Au$_{4}$Ag$_{2}$Cd$_{3}$ (space group C2/m, No. 12), (010) biaxial strain, ε = -1.6%; DFT (PBEsol); volume per atom: 18 A^3/atom